DFT results

SevenNet-0 (machine-learned potential) predicts that Li2 Na1 O9 (#44) (remark: doubtful: it relaxed to a cell whose proportions differ from the given one's by over 8%) has a G_VRH of 9.03 GPa, a Young's modulus (Voigt–Reuss–Hill average) of 24.59 GPa, a maximum phonon frequency at Γ (simulation cell) of 950.0 cm^-1, a VRH Poisson's ratio of 0.362, a v_L (polycrystal) of 4.419 km/s and a polycrystalline transverse sound velocity of 2.058 km/s. MACE-MPA-0 (machine-learned potential) predicts that Ni3Sb (P63/mmc) has a G_VRH of 55.46 GPa, a Young's modulus (Voigt–Reuss–Hill average) of 148.8 GPa, an elastic stiffness constant C11 of 241.4 GPa, an elastic stiffness constant C12 of 113.7 GPa, an elastic stiffness constant C13 of 116.2 GPa and an elastic stiffness constant C33 of 236.8 GPa. PET-OMAD-S (machine-learned potential) gives Nb2Ge (P-62m) a G_VRH of 65.20 GPa, a Young's modulus (Voigt–Reuss–Hill average) of 173.8 GPa, an elastic stiffness constant C11 of 257.7 GPa, an elastic stiffness constant C12 of 148.8 GPa, an elastic stiffness constant C13 of 128.2 GPa and an elastic stiffness constant C33 of 241.1 GPa. GFN1-xTB (tight binding) predicts that In5 N1 P4 (#160) has a G_VRH of 24.05 GPa, a Young's modulus (Voigt–Reuss–Hill average) of 64.32 GPa, an elastic stiffness constant C11 of 103.6 GPa, an elastic stiffness constant C12 of 49.47 GPa, an elastic stiffness constant C13 of 44.24 GPa and an elastic stiffness constant C33 of 109.5 GPa. PET-OMat-S (machine-learned potential) gives Co3 Fe1 Ga2 (#65) a G_VRH of 72.15 GPa, a Young's modulus (Voigt–Reuss–Hill average) of 189.3 GPa, a maximum phonon frequency at Γ (simulation cell) of 271.9 cm^-1, a VRH Poisson's ratio of 0.312, a v_L (polycrystal) of 5.510 km/s and a polycrystalline transverse sound velocity of 2.880 km/s. PET-OMat-S (machine-learned potential) predicts that Nb4AlGeC2 (P-6m2) has a G_VRH of 107.1 GPa, a Young's modulus (Voigt–Reuss–Hill average) of 268.1 GPa, an elastic stiffness constant C11 of 300.0 GPa, an elastic stiffness constant C12 of 94.52 GPa, an elastic stiffness constant C13 of 134.6 GPa and an elastic stiffness constant C33 of 295.1 GPa. PET-MAD-S 1.6 (machine-learned potential) predicts that Al4 N1 P2 Sb1 (#6) has a G_VRH of 43.00 GPa, a Young's modulus (Voigt–Reuss–Hill average) of 109.6 GPa, a VRH Poisson's ratio of 0.274, a Vickers hardness H_V from an empirical formula of 6.492 GPa, a v_L (polycrystal) of 6.487 km/s and a polycrystalline transverse sound velocity of 3.619 km/s. PET-OMat-S (machine-learned potential) predicts that Ba2MnN3 (P-1) has a G_VRH of 29.44 GPa, a Young's modulus (Voigt–Reuss–Hill average) of 77.42 GPa, a VRH Poisson's ratio of 0.315, a v_L (polycrystal) of 4.406 km/s, a polycrystalline transverse sound velocity of 2.290 km/s and a Debye temperature from elastic constants of 289.4 K. PET-MAD-S 1.6 (machine-learned potential) gives Sc2AuAl (P4/mmm) (on the lattice of Sc2AuIn) a G_VRH of 33.17 GPa, a Young's modulus (Voigt–Reuss–Hill average) of 85.07 GPa, an elastic stiffness constant C11 of 100.2 GPa, an elastic stiffness constant C12 of 43.24 GPa, an elastic stiffness constant C13 of 54.33 GPa and an elastic stiffness constant C33 of 82.57 GPa. MACE-MPA-0 (machine-learned potential) predicts that Ga1 Pt1 Sc2 (#123) (in the unit cell of Sc2CoGa) has a G_VRH of 42.10 GPa, a Young's modulus (Voigt–Reuss–Hill average) of 115.4 GPa, an elastic stiffness constant C11 of 172.1 GPa, an elastic stiffness constant C12 of 144.7 GPa, an elastic stiffness constant C13 of 133.7 GPa and an elastic stiffness constant C33 of 169.1 GPa. EAM (force field) gives Co9 Ta2 W1 (#160) a G_VRH of 47.89 GPa, a Young's modulus (Voigt–Reuss–Hill average) of 133.6 GPa, an elastic stiffness constant C11 of 285.3 GPa, an elastic stiffness constant C12 of 225.7 GPa, an elastic stiffness constant C13 of 139.0 GPa and an elastic stiffness constant C33 of 336.0 GPa. r²SCAN predicts that Cd1 S5 Se1 Zn5 (#156) has a G_VRH of 30.20 GPa, a Young's modulus (Voigt–Reuss–Hill average) of 79.55 GPa, an elastic stiffness constant C11 of 113.1 GPa, an elastic stiffness constant C12 of 53.95 GPa and an elastic stiffness constant C13 of 43.92 GPa. SevenNet-0 (machine-learned potential) gives Cu3 Ir1 Mg4 (#123) a G_VRH of 21.54 GPa, a Young's modulus (Voigt–Reuss–Hill average) of 59.68 GPa, an elastic stiffness constant C11 of 133.3 GPa, an elastic stiffness constant C12 of 44.08 GPa, an elastic stiffness constant C13 of 81.17 GPa and an elastic stiffness constant C33 of 102.8 GPa. EAM (force field) gives CoPdFe (Imm2) a G_VRH of 50.31 GPa, a Young's modulus (Voigt–Reuss–Hill average) of 137.5 GPa, a VRH Poisson's ratio of 0.367, a v_L (polycrystal) of 4.975 km/s, a polycrystalline transverse sound velocity of 2.281 km/s and a Debye temperature from elastic constants of 328.4 K. MACE-MPA-0 (machine-learned potential) gives Al1 Cd1 Rh4 Sc2 (#123) (in the unit cell of Sc2Rh4TlAl) a G_VRH of 61.56 GPa, a Young's modulus (Voigt–Reuss–Hill average) of 161.1 GPa, an elastic stiffness constant C11 of 234.4 GPa, an elastic stiffness constant C12 of 81.85 GPa, an elastic stiffness constant C13 of 118.3 GPa and an elastic stiffness constant C33 of 164.9 GPa. SOGGA gives Co1 Pt7 (#225) a G_VRH of 97.59 GPa, a Young's modulus (Voigt–Reuss–Hill average) of 263.3 GPa, an elastic stiffness constant C11 of 388.1 GPa, an elastic stiffness constant C12 of 241.3 GPa, an elastic stiffness constant C44 of 118.1 GPa and a maximum spin magnetic moment on a single atom of 2.072 Bohr magnetons.